At the r²SCAN+U level, tetragonal CdCuTl₂F₆ in No. 139 shows a volume of the conventional unit cell of 309.8 Å³, a number of formula units Z of 2 and a volume per atom of 15.49 Å³.
At the DFT-r2SCAN level, hexagonal Ga₃RhY₃Si₂ in No. 189 shows a volume of the conventional unit cell of 171.6 Å³ and a number of formula units Z of 1.
According to DFT-HSE06, orthorhombic strontium magnesium fluoride in No. 63 has a volume of the conventional unit cell of 331.5 Å³ and a number of formula units Z of 4.
At the r²SCAN+rVV10 level, Sc4GeO8 in C2/m shows a volume of the conventional unit cell (26 atoms) of 307.1 Å³ and a volume per atom of 11.81 Å³.
According to DFT-r2SCAN, orthorhombic Na₃Br₂Cl in No. 63 has a volume of the conventional unit cell of 599.2 Å³ and a number of formula units Z of 4.
According to r²SCAN+rVV10, AgCuS in Cmcm has a volume of the conventional unit cell (Z = 4) of 213.0 Å³.
At the HSE12 level, LaYGaIn in F-43m shows a volume of the conventional unit cell of 429.7 Å³ and a number of atoms in the cell of 16.
At the spline MEAM (force field) level, hexagonal diamond silicon in No. 194 shows a volume of the conventional unit cell (4 atoms) of 80.27 Å³ and a volume per atom of 20.07 Å³.
According to r²SCAN+rVV10, orthorhombic VAgCs₂S₄ in No. 70 has a volume of the conventional unit cell (64 atoms) of 1941 Å³ and a volume per atom of 30.33 Å³.
According to DFT-r2SCAN, tetragonal Ni₉MnTa₂ in No. 123 has a volume of the conventional unit cell (12 atoms) of 141.4 Å³.
At the EAM (force field) level, rhombohedral Ni₂Pd₂Co in No. 160 shows a volume of the conventional unit cell (hexagonal axes) of 192.2 Å³ and a number of atoms in the cell of 15.
According to AM05, tetragonal SnCaO₂S in No. 99 has a volume of the conventional unit cell of 85.44 Å³, a number of atoms in the cell of 5 and a volume per atom of 17.09 Å³.
At the BEEF-vdW level, tetragonal HgAu₂Sc₃ in No. 123 shows a volume of the conventional unit cell of 124.9 Å³ and a number of atoms in the cell of 6.
At the DFT-r2SCAN level, tetragonal Au₂Mg₂Ca in No. 139 shows a volume of the conventional unit cell of 222.3 Å³ and a number of formula units Z of 2.
At the DFT-PBE level, trigonal TiWN₂ in No. 164 shows a volume of the conventional unit cell (4 atoms) of 39.67 Å³.
According to DFT-r2SCAN, orthorhombic TiHfSb in No. 62 has a volume of the conventional unit cell (12 atoms) of 242.2 Å³.
At the DFT-r2SCAN level, trigonal CuLuTeSe in No. 156 shows a volume of the conventional unit cell (Z = 1) of 100.1 Å³ and a volume per atom of 25.03 Å³.
According to r²SCAN+rVV10, InHfF5 in Immm has a volume of the conventional unit cell of 229.5 Å³ and a number of formula units Z of 2.
According to r²SCAN+rVV10, K3Na2In4I9 in Immm has a volume of the conventional unit cell of 1367 Å³ and a number of formula units Z of 2.
According to DFT-r2SCAN, Ba6Sn2F in P21/c has a volume of the conventional unit cell (Z = 2) of 782.8 Å³.
According to PET-OMat-S (machine-learned potential), orthorhombic Co₄CaSrGe₄ in No. 65 has a volume of the conventional unit cell of 341.5 Å³, a number of formula units Z of 2 and a volume per atom of 17.08 Å³.
According to DFT-r2SCAN, trirutile cobalt tantalate has a volume of the conventional unit cell (Z = 2) of 205.4 Å³.
At the DFT-PBE level, hexagonal BaLiAs in No. 187 shows a volume of the conventional unit cell of 82.82 Å³, a number of formula units Z of 1 and a volume per atom of 27.61 Å³.
At the r²SCAN+rVV10 level, Ba2Hg6Sc3CrRu4O24 in R-3 shows a volume of the conventional unit cell (hexagonal axes, 120 atoms) of 1447 Å³.
At the r²SCAN+D3(BJ) level, cubic tin disulfide in No. 227 shows a volume of the conventional unit cell of 1110 Å³, a number of formula units Z of 16 and a volume per atom of 23.13 Å³.
According to DFT-r2SCAN, BaY3F11 in P-1 has a volume of the conventional unit cell of 405.9 Å³, a number of atoms in the cell of 30 and a volume per atom of 13.53 Å³.
At the SevenNet-l3i5 (machine-learned potential) level, monoclinic V₂NiGe₂ in No. 12 shows a volume of the conventional unit cell (20 atoms) of 274.5 Å³ and a volume per atom of 13.73 Å³.
According to revTPSS, antifluorite magnesium plumbide has a volume of the conventional unit cell (Z = 4) of 321.5 Å³.
At the SevenNet-0 (machine-learned potential) level, Mg4ZnS5 in I-4m2 shows a volume of the conventional unit cell of 450.6 Å³ and a number of formula units Z of 2.
At the DFT-r2SCAN level, MgCdHg2Se4 in Pm shows a volume of the conventional unit cell (8 atoms) of 228.3 Å³ and a volume per atom of 28.54 Å³.
At the DFT-PBEsol level, orthorhombic NiSc₂Sb in No. 38 shows a volume of the conventional unit cell (Z = 2) of 155.9 Å³.
At the r²SCAN+U level, monoclinic CrMn₂F₆ in No. 14 shows a volume of the conventional unit cell of 234.5 Å³ and a number of formula units Z of 2.